Cu2Na (Fd-3m, No. 227)
functional: DFT-PBEsol
electronic density of states near the Fermi level (within about 0.2 eV): 0.269 states/eV per atom
arithmetic mean of the Voigt and Reuss shear moduli: 37.75 GPa
polycrystalline Young's modulus (Hill): 96.21 GPa
elastic stiffness coefficient c11: 114.9 GPa
elastic stiffness coefficient c12: 49.11 GPa
elastic stiffness coefficient c44: 41.38 GPa

MnO6RuSn (P42nm, No. 102)
functional: r²SCAN+U
unsigned on-site spin magnetic moment (Mn, w/ SOC): 2.75 Bohr magnetons
unsigned on-site spin magnetic moment (Ru, w/ SOC): 1.17 Bohr magnetons
net spin magnetic moment including spin–orbit interaction: 1.01 μB per formula unit